First-principles data

Al2PAs [R3m]
functional: MS2
unit cell volume (hexagonal axes): 260.5 Å³
number of formula units Z: 3

HfZr2TiO8 [P-42m]
functional: PET-OMat-S (machine-learned potential)
unit cell volume: 132.5 Å³
number of formula units Z: 1
volume per atom: 11.05 Å³

Nb2O5 [Pmmn]
functional: SevenNet-l3i5 (machine-learned potential)
volume of the unit cell: 205.8 Å³
number of formula units Z: 2

BaCo2NbN3 [I4/mmm]
functional: DFT (r2SCAN)
unit cell volume: 391.2 Å³
number of formula units Z: 4
volume per atom: 13.97 Å³

Er2Fe11Ni6 [R-3m]
functional: DFT-PBE
unit cell volume (hexagonal axes): 739.3 Å³
number of atoms in the cell: 57

TiV4Mo5 [P4/mmm]
functional: DFT (r2SCAN)
volume of the conventional unit cell (Z = 1): 145.5 Å³

Mg4MnO5 [P-6m2]
functional: r²SCAN+U
conventional cell volume (10 atoms): 96.30 Å³

ordered Rb0.5Li0.5Cl [Cmcm]
functional: DFT (r2SCAN)
cell volume V: 428.4 Å³
number of atoms in the cell: 16

delta-Al3Ni2 [P-3m1]
functional: EAM (force field)
unit cell volume: 78.66 Å³
number of atoms in the cell: 5
volume per atom: 15.73 Å³

VPtAl [F-43m]
functional: DFT-PBEsol
unit cell volume: 198.0 Å³
number of atoms in the cell: 12

Li31MnO8SeCl15 [P2]
functional: DFT (r2SCAN)
conventional cell volume (Z = 1): 754.9 Å³

KLi2Bi [Pmmn]
functional: SCAN
cell volume V: 231.1 Å³
number of atoms in the cell: 8
volume per atom: 28.89 Å³

SrGeIrO6 [P312]
functional: DFT (r2SCAN)
volume of the unit cell (Z = 1): 120.9 Å³

Hf6In2S [Fm-3m]
functional: r²SCAN+D3(BJ)
volume of the conventional unit cell: 762.8 Å³
number of atoms in the cell: 36

Ni(HNO3)(NO3)2 [Pc]
functional: r²SCAN+U+rVV10
cell volume (Z = 4): 625.0 Å³
volume per atom: 11.16 Å³

TiSnVS6 [P-31c]
functional: rev-vdW-DF2
remark: doubtful
unit-cell volume (Z = 2): 354.2 Å³